At the r²SCAN level, CaMg₃O₄ (Pm3̄m, No. 221) shows a unit cell volume of 85.28 Å³ and a number of formula units Z of 1. At the r2SCAN+rVV10 level, N6S5 (C2/c) shows a unit cell volume of 677.2 Å³ and a number of formula units Z of 4.